First-principles data

- orthorhombic Y2SiO4Se (space group Pbcm): DFT-r2SCAN energy above the ground-state hull 0.0 meV/atom, cohesive energy 6.65 eV per atom, mass per unit volume 5.14 g cm⁻³; vs measured: density 5.187 g/cm³ (orthorhombic, calculated from X-ray cell)
- orthorhombic CrSbSe3 (space group Pnma): r2SCAN+rVV10 Cr-site μ_spin magnitude (incl. SOC) 2.91 Bohr magnetons, total spin mag. moment incl. SO coupling 3.00 μB per formula unit
- orthorhombic LiMgPO4 (space group Pnma), n-type carriers: HSE06 with spin–orbit coupling Seebeck coefficient (1e+18 cm⁻³ doping, 900 K) -550 μV K⁻¹, Seebeck coefficient (1e+19 cm⁻³ doping, 900 K) -353 μV K⁻¹, Seebeck coefficient (1e+20 cm⁻³ doping, 900 K) -169 μV K⁻¹
- orthorhombic Li4TiSe4(101) (space group Pnma): r2SCAN+rVV10 surface energy σ 0.38 J/m2
- monoclinic Sr2LaBiO6 (space group P21/c), n-type carriers: r2SCAN with spin–orbit coupling max. power factor/τ (Seebeck magnitude ≥ 100 μV/K, T = 300 K) 5.5 ×10¹⁰ W/(m K² s)
- orthorhombic BaRuIn4 (space group Pmma): DFT-r2SCAN magnitude of the Ru quadrupole coupling constant 19.3 MHz, highest nuclear quadrupole resonance frequency of ruthenium 5.39 MHz
- tetragonal ScPd9Ag2 (space group P4/mmm): DFT-r2SCAN formation energy from the elements -0.31 eV per atom
- a-Al2O3–HfO2 (42.9 mol% Al2O3, 57.1 mol% HfO2): r2SCAN+rVV10 (remark: a learned potential made the glass) mass density ρ_m 6.220 g cm⁻³, tensile modulus 161 GPa, cation coordination number (mean) 5.38, mean bond distance 1.955 Å, formation energy per atom -3.44 eV per atom
- Fe0.75In0.25PO4 (space group Cmcm), random alloy: r2SCAN+U average magnitude of the local Fe spin moment (atomic spheres) 3.99 Bohr magnetons
- monoclinic CsMgCl3·6H2O(001) (space group C2/c), outermost layer half a layer of CsCl2, subsurface H: DFT-r2SCAN energy of occupied surface states above the valence band maximum 0.51 eV, isotropic surface stress f (tensile positive) 0.2 N/m
- orthorhombic Cu2SnS3 (space group Cmc21): DFT-r2SCAN mean onsite force constant of the copper atoms 60 N/m, mean onsite force constant of the tin atoms 188 N/m, mean onsite force constant of the sulfur atoms 136 N/m
- monoclinic KGeVSe3 (space group P21/m): r2SCAN with spin–orbit coupling V orbital moment for magnetization along the b axis -0.017 Bohr magnetons
- CaSc2Zn6 (space group P6/mmm): DFT-r2SCAN K_0 71 GPa
- tetragonal Mg4RhAg (space group P4/mmm), Zn substitutional on Ag, 1/4 substitution: PET-OMat-S (machine-learned potential) substitution energy 0.34 eV
- LaY14In (space group Amm2): DFT-r2SCAN average Bader volume of La 36.6 Å3, average Bader volume of Y 31.6 Å3, average Bader volume of In 45.6 Å3
- orthorhombic La2InGa3 (space group Fmmm): DFT-r2SCAN ω_p 3.54 eV, Fermi-surface rms average of v_F 5.18 ×10⁵ m/s, figure of merit ρ_0λ 21.1 ×10⁻¹⁶ Ω m², lowest free-carrier plasma energy 3.04 eV, ħω_p (max) 3.87 eV, ρλ product along the best axis 18.0 ×10⁻¹⁶ Ω m²